Simulation summary

According to r2SCAN, GeSi7 in P-4m2 has a unit cell volume of 163.2 Å³, a number of formula units Z of 1 and a volume per atom of 20.40 Å³. At the rev-vdW-DF2 level, AsNb2Rb3Se11 in Cc shows a unit cell volume (Z = 4) of 1971 Å³. At the PBEsol level, AgPd in P3m1 shows a unit cell volume (4 atoms) of 62.03 Å³. According to HSE06, CaNNbO2 in P4mm has a unit cell volume of 68.26 Å³ and a number of formula units Z of 1. According to PBEsol+D3(BJ), O2Si in P6_322 has a unit cell volume of 176.9 Å³ and a number of atoms in the cell of 12. According to HSE06, O4Pb3Sr in Cmmm has a unit cell volume (Z = 2) of 281.2 Å³. According to HSE06, Ag2Cs2NiPdSe4 in Pmm2 has a unit cell volume (10 atoms) of 295.4 Å³. At the PBE+D3 level, Cu2GeSe4Zn in I-4 shows a unit cell volume of 346.1 Å³ and a number of atoms in the cell of 16. According to r2SCAN+U, Co2FeLi3O6 in C2/m has a unit cell volume of 193.4 Å³ and a number of formula units Z of 2. At the LAK level, spinel CdS4Sc2 shows a unit cell volume of 1286 Å³ and a number of formula units Z of 8. According to PBE, ScInGa2O6 in P3m1 has a unit cell volume (10 atoms) of 120.5 Å³ and a volume per atom of 12.05 Å³. According to PBE, CoO6Zn5 in P3m1 has a unit cell volume (Z = 1) of 148.2 Å³ and a volume per atom of 12.35 Å³. At the r2SCAN+rVV10 level, In2OTi2 in P-3m1 shows a unit cell volume (Z = 1) of 81.70 Å³ and a volume per atom of 16.34 Å³. At the rev-vdW-DF2 level, rhombohedral Bi2Te3 shows a unit cell volume (hexagonal axes, 15 atoms) of 521.5 Å³. At the revPBE level, beta-GaN shows a unit cell volume of 98.78 Å³, a number of atoms in the cell of 8 and a volume per atom of 12.35 Å³. According to PBEsol, W2ReO9 in Cmmm has a unit cell volume of 358.8 Å³, a number of atoms in the cell of 24 and a volume per atom of 14.95 Å³. According to r2SCAN+rVV10, La4CoGa in C2/c has a unit cell volume (24 atoms) of 677.3 Å³. According to r2SCAN, Fe14GeV in Cmmm has a unit cell volume (32 atoms) of 381.1 Å³. According to HSE06, Co2FeMn in P4/mmm has a unit cell volume (4 atoms) of 49.50 Å³. According to r2SCAN+rVV10, C7H11N3O4 in P21 has a unit cell volume (50 atoms) of 448.5 Å³. According to r2SCAN, NbPtTa in Fmm2 has a unit cell volume (Z = 4) of 202.6 Å³. According to r2SCAN+rVV10, BaPt in P6_3/mmc has a unit cell volume of 119.5 Å³ and a number of atoms in the cell of 4. According to r2SCAN, Sr5Cr4O9 in Cmmm has a unit cell volume (Z = 2) of 518.0 Å³ and a volume per atom of 14.39 Å³. According to r2SCAN+rVV10, O14Te12Th13 in I4/mmm has a unit cell volume (Z = 2) of 1655 Å³.